SrCa2LaNiFeNb2O12 (Cc) | r²SCAN | max. atomic moment: 3.75 μB | saturation magnetization: 0.00 T | energy of the lowest non-ferromagnetic order relative to the ferromagnetic state: -117 meV per magnetic atom
BaCuAl6 (No. 123) | r²SCAN | shear modulus: 46.0 GPa | elastic modulus (E): 112 GPa | Poisson's ratio: 0.22 | calculated density: 3.70 g/cc | bulk modulus (K): 65.7 GPa | universal anisotropic index: 0.11
LiBeAs (No. 186) | HSE06 | calculated electronic band gap: 1.97 eV
Mg4Co (No. 87) | PBEsol+DMFT | largest lasting magnetic moment of any d shell in the paramagnetic regime: 0.255 μB | maximum equal-time d-shell moment: 1.285 μB
Ti2RuZn (P4/mmm) | r²SCAN | shortest Ti–Ru bond length: 2.68 Å | shortest Ti–Zn bond length: 2.68 Å
CuAsTeSe (No. 62) | HSE06 | calculated electronic band gap: 0.79 eV
Hf33.33O66.67 glass, O monovacancy, averaged over sites, E_F = E_VBM, relative to O2 molecules | r²SCAN (remark: the same calculation in HSE06 failed its lab check; a learned potential made the glass) | formation energy for q = +2: -0.97 eV | formation energy for q = +1: 2.67 eV | formation energy for q = 0: 6.10 eV | formation energy for q = -1: 10.21 eV | formation energy for q = -2: 14.26 eV
KNdGeS4 (No. 4), T = 300 K | r2SCAN+rVV10 | median mean free path of heat-carrying phonons: 15 nm | median group velocity of heat-carrying phonons: 2.0 km/s | median relaxation time τ of the heat carriers: 6.7 ps
BaPdCuSb2 (No. 129) | r²SCAN | absorption cross section per unit volume of a small sphere in water from 400 to 700 nm: 17 μm²/μm³ | absorption cross section per unit volume of a small sphere in water from 700 to 1350 nm: 12 μm²/μm³
La3ZnIn2 (P4/mmm) | r²SCAN | Bader partial charge averaged over La sites: 1.17 e | Bader partial charge averaged over Zn sites: -1.14 e | Bader partial charge averaged over In sites: -1.19 e
corundum-type Mg4Ta2O9 | PBEsol (remark: doubtful) | reciprocal of the direction-averaged inverse hole effective mass: 2.724 m_0
Na2MgGeO4 (No. 7), T = 300 K | r²SCAN | κ_ph ∥ a: 7.1 W/m-K | lattice thermal conductivity along the b axis: 6.2 W/m-K | lattice thermal conductivity along the c axis: 8.3 W/m-K
BaPdSb (P-6m2) | PET-OMat-S (machine-learned potential) | c44: 18.46 GPa | isotropic Poisson ratio (VRH): 0.342 | longitudinal acoustic velocity (polycrystalline average): 3.309 km/s | aggregate shear-wave velocity V_S: 1.621 km/s | Debye temperature Θ_D from the average sound velocity: 173.2 K
UCoGa5 (No. 123) | r²SCAN | N(E_F) with SOC: 0.46 per eV per atom
Ca3MnN3 (Cmcm), at 600 K | r²SCAN | phonon frequency at 50% of cumulative κ_lat (grain size 100 nm): 108 1/cm | phonon frequency at 90% of cumulative κ_lat (grain size 100 nm): 247 1/cm
Na2SiTeO6 (No. 146) | r²SCAN | convex hull distance ΔE_hull: 24 meV/atom | cohesive energy per atom: 4.59 eV atom⁻¹ | calculated density: 4.35 g/cc | ΔE_f with SOC: -1.966 eV atom⁻¹
Hf3ZrN (No. 8) | r²SCAN | atomic volume: 18.8 A^3/atom
zinc-blende ZnSe, Se monovacancy | HSE06 | (0/2+) charge transition level above the VBM: 1.41 eV | (0/2+) charge transition level below the CBM: 1.01 eV
β-NaVO3 (No. 62), electrons | r2SCAN + SOC (remark: The electrons are so heavy that they may hop rather than move in bands, which the calculation assumes) | Seebeck coefficient α for a doping density of 1e+18/cm³ at 900 K: -873 μV/K | Seebeck coefficient α for a doping density of 1e+19/cm³ at 900 K: -675 μV/K | Seebeck coefficient α for a doping density of 1e+20/cm³ at 900 K: -476 μV/K | Seebeck coefficient α for a doping density of 1e+21/cm³ at 900 K: -276 μV/K
Sc4W2Zn3C3 (C2/c) | r²SCAN | shortest W–C bond length: 2.03 Å | shortest Sc–C bond length: 2.28 Å | smallest zinc–zinc separation d_min: 2.51 Å
NbV9O10 (No. 88) | r2SCAN+U | bulk modulus B_0: 189 GPa
NdBi2O4Br (No. 123) | HSE06 | high-frequency dielectric constant ε_∞: 5.19 | refractive index: 2.28 | birefringence: 0.182 | electronic zero-frequency reflectivity R(0): 0.152 | electronic polarizability α_e: 20.2 Å³ per formula unit
ScFe2Si2 (No. 139) | r²SCAN | reflectance at a wavelength of 450 nm: 44 % | reflectance at a wavelength of 550 nm: 48 % | reflectance at a wavelength of 633 nm: 50 % | reflectance at a wavelength of 650 nm: 50 %
HfRhAl (No. 62) | r²SCAN | main component V_zz of the EFG tensor at Hf: -16.4 ×10²¹ V/m² | EFG asymmetry parameter η at the Hf site: 0.28 | abs(C_Q) for Hf: 1338 MHz | highest ν_NQR(Hf): 284 MHz | main component V_zz of the EFG tensor at Rh: -6.33 ×10²¹ V/m² | EFG asymmetry parameter η at the Rh site: 0.56